chalcopyrite ZnSnP2, substitutional molybdenum on the tin site (Mo_Sn), 1/10 substitution
functional: DFT (PBEsol)
net magnetic moment of the simulation cell (spin only): 2 μB
largest atomic spin magnetic moment: 1.034 μB